First-principles data

r2SCAN gives the (100) Ge1 Rh1 Ta1 surface in Pnma (Ta termination above Rh) a shift of the outer Ta atoms toward the vacuum, relative to the slab midplane of -0.57 Å.
rSCAN gives VRuCo2 in P4/mmm a cell volume per atom of 12 Å³/atom.
r2SCAN+U+rVV10 gives MoSeCl3 in C2/c (at 300 K) a lattice thermal conductivity along the a axis of 1.4 W/(m·K), a lattice thermal conductivity κ_l in the b direction of 0.74 W/(m·K) and a κ_L,c of 1.8 W/(m·K).
r2SCAN gives O6 Pd1 Pt1 Sr2 in R-3 a square root of the c-axis mean-square displacement (MSD) of O at 298 K of 0.163 Å and a u_rms of O perpendicular to c at 298 K of 0.108 Å.
r2SCAN gives N2 O1 Sr3 Zn1 in P4/mmm (at 300 K) a lattice thermal conductivity κ_L of 5.5 W/(m·K), a lattice thermal conductivity κ_l in the absence of isotopic disorder of 5.6 W/(m·K), a lattice thermal conductivity κ_L for 100 nm grains of 3.9 W/(m·K), a thermal diffusivity due to phonons of 2.8 mm²/s, an isochoric heat capacity Cv of 1.97 MJ/(m³ K) and a specific-heat-weighted anharmonic phonon linewidth in percent of frequency of 3.0.
r2SCAN with HSE06 band edges gives substitutional B on the Sn site in Ba1 Ga1 H1 Sn1 in P3m1 (in equilibrium with the phases into which the crystal would decompose) a formation energy at the VBM for charge state +1 of 3.19 eV, a formation energy at the VBM for charge state 0 of 2.60 eV and a formation energy at the VBM for charge state -1 of 2.83 eV.
r2SCAN+rVV10 gives the (015) surface of MoPd2 in Immm a γ_surf of 2.7 J m⁻².
r2SCAN predicts that Cs3CuS2 in R-3c has a calculated E_gap of 2.2 eV.
r2SCAN+rVV10 gives Rb₃AuO(110)/triclinic HfZrO₄(001) [baddeleyite (001)] a work of separation W_sep of 1.32 J m⁻², a d_min (film–substrate) of 1.87 Å and an interface dipole of -3.26 eV.
r2SCAN gives Ni6 Ta1 Zn5 in Cmmm a Ta 5d orbital occupancy per atom of 4.4, a centroid of the occupied Ta 5d PDOS (E_F = 0) of -3.43 eV, a Ni 3d orbital occupancy per atom of 9.0, a centroid of the occupied Ni 3d PDOS (E_F = 0) of -2.18 eV, a Zn 3d orbital occupancy per atom of 10 and a centroid of the occupied Zn 3d PDOS (E_F = 0) of -7.61 eV.
r2SCAN+U gives Cu5 O10 Ta3 in C2/m a mass density of 6.97 g/cm^3 and an energy above the convex hull of competing phases of 131 meV per atom.
HSE06 gives As4 Cl1 Fr1 O6 in P6/mmm a calculated E_g^dir of 4.83 eV, a calculated band gap in the presence of spin-orbit coupling of 4.70 eV and a calculated direct band gap with SOC of 4.82 eV.
r2SCAN gives Ag2 Au1 Bi1 in P4/mmm a density of states at the Fermi energy of 0.30 per eV per atom.
r2SCAN+rVV10 shifted to the HSE06 gap gives C₉H₁₁IO₃ in P-1 an absorption threshold for vertical transitions at α = 1 μm⁻¹ of 5.17 eV, a calculated absorption edge offset above E_g of 0.12 eV, an absorption threshold for vertical transitions at α = 10 μm⁻¹ of 6.23 eV, a direct absorption coefficient at 589 nm of 0.00 per μm and a theoretical maximum power conversion efficiency of a 0.5 μm thick solar cell from direct absorption of 0.0 %.
r2SCAN+rVV10 gives Rh(111) deposited on SiO₂(101) (α-cristobalite structure) an interfacial distance of 2.26 Å.
r2SCAN+rVV10 gives LaS(100)/Ca₄Bi₂O(001) (remark: this method failed a lab check: work of separation) a work of separation W_sep of 0.608 J m⁻².